DFT results

* Mg2ZnO3 (space group Immm), temperature: 300, bands: hse06, carriers: electrons, doping: 19: strained cells' levels (r2SCAN, without spin-orbit coupling) electron DP constant 7.2 eV